Computed values

r2SCAN+rVV10 gives Mg2P2Se6 (C2/m) (calculated at 600 K) a median heat-carrier MFP of 28 nm, a median group speed of heat-conducting phonon modes of 2.4 km s⁻¹ and a median relaxation time of heat-carrying phonons of 9.8 ps. DFT-r2SCAN gives calcium zirconium ruthenium oxide (CaZrRuO6) (P-31c) (calculated at 300 K) a median heat-carrier MFP of 26 nm, a median group speed of heat-conducting phonon modes of 2.9 km s⁻¹ and a median relaxation time of heat-carrying phonons of 13 ps. r2SCAN+rVV10 gives BiInTe2 (R3m) (at 300 K) a median heat-carrier MFP of 4.9 nm, a median group speed of heat-conducting phonon modes of 1.1 km s⁻¹ and a median relaxation time of heat-carrying phonons of 4.6 ps. DFT-r2SCAN gives wurtzite GaP (P63mc) (at 600 K) a median heat-carrier MFP of 400 nm, a median group speed of heat-conducting phonon modes of 3.2 km s⁻¹ and a median relaxation time of heat-carrying phonons of 120 ps. DFT-r2SCAN gives titanium ruthenium arsenide (Ti2Ru3As2) (R3m) (calculated at 300 K) a median heat-carrier MFP of 28 nm, a median group speed of heat-conducting phonon modes of 2.9 km s⁻¹ and a median relaxation time of heat-carrying phonons of 9.2 ps. DFT-r2SCAN predicts that barium lanthanum scandium oxide (BaLa2Sc2O7) (P42/mnm) (calculated at 600 K) has a median heat-carrier MFP of 18 nm, a median group speed of heat-conducting phonon modes of 2.8 km s⁻¹ and a median relaxation time of heat-carrying phonons of 6.4 ps. DFT-r2SCAN predicts that holmium tungsten boride (HoWB4) (Pbam) (calculated at 600 K) has a median heat-carrier MFP of 90 nm, a median group speed of heat-conducting phonon modes of 3.8 km s⁻¹ and a median relaxation time of heat-carrying phonons of 23 ps. DFT-r2SCAN predicts that ScAlO3 perovskite (Pnma) (at 300 K) has a median heat-carrier MFP of 41 nm, a median group speed of heat-conducting phonon modes of 5.0 km s⁻¹ and a median relaxation time of heat-carrying phonons of 7.1 ps. r2SCAN+U gives CrVO4-type iron(III) phosphate (calculated at 300 K) a median heat-carrier MFP of 32 nm, a median group speed of heat-conducting phonon modes of 4.0 km s⁻¹ and a median relaxation time of heat-carrying phonons of 7.2 ps. r2SCAN+U predicts that silver nickel aluminum fluoride (AgNiAlF6) (P-31c) (calculated at 300 K) has a median heat-carrier MFP of 6.6 nm, a median group speed of heat-conducting phonon modes of 1.9 km s⁻¹ and a median relaxation time of heat-carrying phonons of 3.7 ps. DFT-r2SCAN predicts that Ga2Ba3Ge4O14 (P321) (calculated at 600 K) has a median heat-carrier MFP of 28 nm, a median group speed of heat-conducting phonon modes of 2.8 km s⁻¹ and a median relaxation time of heat-carrying phonons of 6.9 ps. DFT-r2SCAN predicts that Al2ZnSeS3 (P1) (calculated at 600 K) has a median heat-carrier MFP of 69 nm, a median group speed of heat-conducting phonon modes of 3.1 km s⁻¹ and a median relaxation time of heat-carrying phonons of 20 ps.